Simulation summary

r2SCAN+U predicts that Ba3MnSn2O9 (space group P-3m1) (at 600 K) has a lattice thermal conductivity within one 100 nm grain (a) of 2.8 W/(m K), a lattice thermal conductivity within one 100 nm grain (b) of 2.8 W/(m K) and a lattice thermal conductivity within one 100 nm grain (c) of 2.7 W/(m K).
r2SCAN+U gives triclinic NbV₂O₆ (space group P1, no. 1) (evaluated at temperature T = 300 K) a lattice thermal conductivity within one 100 nm grain (a) of 6.6 W/(m K), a lattice thermal conductivity within one 100 nm grain (b) of 5.0 W/(m K) and a lattice thermal conductivity within one 100 nm grain (c) of 6.0 W/(m K).
r2SCAN predicts that tetragonal HgBeS₂ (space group I-42d, no. 122) (evaluated at temperature T = 300 K) has a lattice thermal conductivity within one 100 nm grain (a) of 1.5 W/(m K), a lattice thermal conductivity within one 100 nm grain (b) of 1.5 W/(m K) and a lattice thermal conductivity within one 100 nm grain (c) of 1.4 W/(m K).
r2SCAN gives tetragonal Ba₂RhO₄ (space group I4₁/acd, no. 142) (evaluated at temperature T = 300 K) (remark: metallic, and in good metals electrons carry most of the heat; the lattice part leaves out scattering by electrons, so may be too high) a lattice thermal conductivity within one 100 nm grain (a) of 2.5 W/(m K), a lattice thermal conductivity within one 100 nm grain (b) of 2.5 W/(m K) and a lattice thermal conductivity within one 100 nm grain (c) of 1.2 W/(m K).
r2SCAN+rVV10 predicts that Sn3Se2S2 (space group C2/m) (at 300 K) has a lattice thermal conductivity within one 100 nm grain (a) of 0.97 W/(m K), a lattice thermal conductivity within one 100 nm grain (b) of 1.9 W/(m K) and a lattice thermal conductivity within one 100 nm grain (c) of 0.52 W/(m K).
r2SCAN gives orthorhombic IrIn₃ (space group Pnma, no. 62) (evaluated at temperature T = 300 K) (remark: metallic, and in good metals electrons carry most of the heat; the lattice part leaves out scattering by electrons, so may be too high) a lattice thermal conductivity within one 100 nm grain (a) of 1.4 W/(m K), a lattice thermal conductivity within one 100 nm grain (b) of 1.7 W/(m K) and a lattice thermal conductivity within one 100 nm grain (c) of 1.4 W/(m K).
r2SCAN predicts that danburite (CaSi₂B₂O₈) (evaluated at temperature T = 600 K) has a lattice thermal conductivity within one 100 nm grain (a) of 3.1 W/(m K), a lattice thermal conductivity within one 100 nm grain (b) of 3.5 W/(m K) and a lattice thermal conductivity within one 100 nm grain (c) of 3.2 W/(m K).
r2SCAN predicts that NaHgPO4 (space group Cmcm) (at 300 K) has a lattice thermal conductivity within one 100 nm grain (b) of 1.0 W/(m K).
r2SCAN gives monoclinic BaAgScS₃ (space group P2₁/m, no. 11) (evaluated at temperature T = 300 K) a lattice thermal conductivity within one 100 nm grain (a) of 0.67 W/(m K), a lattice thermal conductivity within one 100 nm grain (b) of 1.4 W/(m K) and a lattice thermal conductivity within one 100 nm grain (c) of 0.75 W/(m K).
r2SCAN+U predicts that hexagonal indium manganite (space group P6₃cm, no. 185) (evaluated at temperature T = 600 K) has a lattice thermal conductivity within one 100 nm grain (a) of 2.3 W/(m K), a lattice thermal conductivity within one 100 nm grain (b) of 2.3 W/(m K) and a lattice thermal conductivity within one 100 nm grain (c) of 3.0 W/(m K).
r2SCAN predicts that α-Sm2S3 (space group Pnma) (at 600 K) has a lattice thermal conductivity within one 100 nm grain (a) of 1.1 W/(m K), a lattice thermal conductivity within one 100 nm grain (b) of 1.7 W/(m K) and a lattice thermal conductivity within one 100 nm grain (c) of 0.89 W/(m K).
r2SCAN+U gives monoclinic Ca₂NiWO₆ (space group P2₁/c, no. 14) (evaluated at temperature T = 300 K) a lattice thermal conductivity within one 100 nm grain (a) of 3.7 W/(m K), a lattice thermal conductivity within one 100 nm grain (b) of 3.4 W/(m K) and a lattice thermal conductivity within one 100 nm grain (c) of 3.8 W/(m K).
r2SCAN+U gives rhombohedral MnHf₄(PO₄)₆ (space group R-3, no. 148) (evaluated at temperature T = 300 K) a lattice thermal conductivity within one 100 nm grain (a) of 1.3 W/(m K), a lattice thermal conductivity within one 100 nm grain (b) of 1.3 W/(m K) and a lattice thermal conductivity within one 100 nm grain (c) of 1.0 W/(m K).
r2SCAN predicts that monoclinic SrWN₃ (space group C2/m, no. 12) (evaluated at temperature T = 600 K) has a lattice thermal conductivity within one 100 nm grain (a) of 2.1 W/(m K), a lattice thermal conductivity within one 100 nm grain (b) of 4.3 W/(m K) and a lattice thermal conductivity within one 100 nm grain (c) of 2.9 W/(m K).
r2SCAN gives Ca2Pd3O8 (space group C2/m) (at 600 K) a lattice thermal conductivity within one 100 nm grain (a) of 3.7 W/(m K), a lattice thermal conductivity within one 100 nm grain (b) of 7.0 W/(m K) and a lattice thermal conductivity within one 100 nm grain (c) of 6.9 W/(m K).
r2SCAN+U gives rhombohedral Mg₃Ni₅O₈ (space group R-3m, no. 166) (evaluated at temperature T = 600 K) a lattice thermal conductivity within one 100 nm grain (a) of 7.2 W/(m K), a lattice thermal conductivity within one 100 nm grain (b) of 7.2 W/(m K) and a lattice thermal conductivity within one 100 nm grain (c) of 6.0 W/(m K).
r2SCAN gives rhombohedral AuSiP (space group R3m, no. 160) (evaluated at temperature T = 300 K) a lattice thermal conductivity within one 100 nm grain (a) of 14 W/(m K), a lattice thermal conductivity within one 100 nm grain (b) of 14 W/(m K) and a lattice thermal conductivity within one 100 nm grain (c) of 14 W/(m K).
r2SCAN+U predicts that monoclinic Mn₂NbO₃(PO₄) (space group Cm, no. 8) (evaluated at temperature T = 300 K) has a lattice thermal conductivity within one 100 nm grain (a) of 2.3 W/(m K), a lattice thermal conductivity within one 100 nm grain (b) of 1.8 W/(m K) and a lattice thermal conductivity within one 100 nm grain (c) of 2.1 W/(m K).
r2SCAN+rVV10 predicts that monoclinic KPrSiS₄ (space group P2₁, no. 4) (evaluated at temperature T = 600 K) has a lattice thermal conductivity within one 100 nm grain (a) of 0.55 W/(m K), a lattice thermal conductivity within one 100 nm grain (b) of 0.62 W/(m K) and a lattice thermal conductivity within one 100 nm grain (c) of 0.38 W/(m K).
r2SCAN+U gives CaMnGeO4 (space group Pnma) (at 600 K) a lattice thermal conductivity within one 100 nm grain (a) of 1.7 W/(m K), a lattice thermal conductivity within one 100 nm grain (b) of 2.4 W/(m K) and a lattice thermal conductivity within one 100 nm grain (c) of 2.6 W/(m K).
r2SCAN+U gives ScCrTeO6 (space group P-31c) (at 600 K) a lattice thermal conductivity within one 100 nm grain (a) of 5.2 W/(m K), a lattice thermal conductivity within one 100 nm grain (b) of 5.2 W/(m K) and a lattice thermal conductivity within one 100 nm grain (c) of 3.8 W/(m K).
r2SCAN predicts that monoclinic Zn₂SiF₈ (space group C2/m, no. 12) (evaluated at temperature T = 300 K) has a lattice thermal conductivity within one 100 nm grain (a) of 2.2 W/(m K), a lattice thermal conductivity within one 100 nm grain (b) of 4.0 W/(m K) and a lattice thermal conductivity within one 100 nm grain (c) of 3.0 W/(m K).
r2SCAN predicts that orthorhombic TiP₂S₆ (space group Fdd2, no. 43) (evaluated at temperature T = 300 K) has a lattice thermal conductivity within one 100 nm grain (a) of 1.0 W/(m K), a lattice thermal conductivity within one 100 nm grain (b) of 2.2 W/(m K) and a lattice thermal conductivity within one 100 nm grain (c) of 2.3 W/(m K).
r2SCAN+rVV10 predicts that orthorhombic SrCaMgBi₂ (space group Cmc2₁, no. 36) (evaluated at temperature T = 600 K) has a lattice thermal conductivity within one 100 nm grain (a) of 0.81 W/(m K), a lattice thermal conductivity within one 100 nm grain (b) of 0.55 W/(m K) and a lattice thermal conductivity within one 100 nm grain (c) of 0.45 W/(m K).
r2SCAN+U gives orthorhombic CoFeCrO₄ (space group Imma, no. 74) (evaluated at temperature T = 300 K) a lattice thermal conductivity within one 100 nm grain (a) of 11 W/(m K), a lattice thermal conductivity within one 100 nm grain (b) of 15 W/(m K) and a lattice thermal conductivity within one 100 nm grain (c) of 11 W/(m K).
r2SCAN gives orthorhombic AgTa₃O₈ (space group Ibam, no. 72) (evaluated at temperature T = 300 K) a lattice thermal conductivity within one 100 nm grain (a) of 3.2 W/(m K), a lattice thermal conductivity within one 100 nm grain (b) of 2.4 W/(m K) and a lattice thermal conductivity within one 100 nm grain (c) of 2.5 W/(m K).
r2SCAN predicts that tetragonal Ca₂MgBiN (space group P4/mmm, no. 123) (evaluated at temperature T = 600 K) (remark: metallic, and in good metals electrons carry most of the heat; the lattice part leaves out scattering by electrons, so may be too high) has a lattice thermal conductivity within one 100 nm grain (a) of 1.9 W/(m K), a lattice thermal conductivity within one 100 nm grain (b) of 1.9 W/(m K) and a lattice thermal conductivity within one 100 nm grain (c) of 2.3 W/(m K).
r2SCAN+U gives monoclinic Cr₂O(PO₄) (space group C2/c, no. 15) (evaluated at temperature T = 600 K) a lattice thermal conductivity within one 100 nm grain (a) of 3.9 W/(m K), a lattice thermal conductivity within one 100 nm grain (b) of 2.3 W/(m K) and a lattice thermal conductivity within one 100 nm grain (c) of 2.6 W/(m K).
r2SCAN predicts that monazite-type CaSO4 (space group P21/c) (at 300 K) has a lattice thermal conductivity within one 100 nm grain (a) of 1.9 W/(m K), a lattice thermal conductivity within one 100 nm grain (b) of 1.7 W/(m K) and a lattice thermal conductivity within one 100 nm grain (c) of 1.7 W/(m K).
r2SCAN+rVV10 gives trigonal Gd₂SnI₂ (space group P-3m1, no. 164) (evaluated at temperature T = 300 K) a lattice thermal conductivity within one 100 nm grain (a) of 3.5 W/(m K), a lattice thermal conductivity within one 100 nm grain (b) of 3.5 W/(m K) and a lattice thermal conductivity within one 100 nm grain (c) of 0.41 W/(m K).
r2SCAN gives tetragonal AgCuHgSnS₄ (space group I-4, no. 82) (evaluated at temperature T = 300 K) a lattice thermal conductivity within one 100 nm grain (a) of 0.79 W/(m K), a lattice thermal conductivity within one 100 nm grain (b) of 0.79 W/(m K) and a lattice thermal conductivity within one 100 nm grain (c) of 0.60 W/(m K).
r2SCAN+U predicts that monoclinic Sr₂MnUO₆ (space group P2₁/c, no. 14) (evaluated at temperature T = 300 K) has a lattice thermal conductivity within one 100 nm grain (a) of 2.3 W/(m K), a lattice thermal conductivity within one 100 nm grain (b) of 2.1 W/(m K) and a lattice thermal conductivity within one 100 nm grain (c) of 2.3 W/(m K).